{"compound": "Ti2CrGe2", "space_group": "P4/mbm, tetragonal", "method": "r2SCAN", "magnetisation [T]": 0.17, "spin polarisation at Fermi level [%]": 14}
{"compound": "Nb4SiC3 MAX phase", "method": "r²SCAN+rVV10", "density [g/cm³]": 7.23, "energy above competing phases [meV/atom]": 52, "cohesive energy [eV/atom]": 7.52, "states at Fermi level [per eV per atom]": 0.45}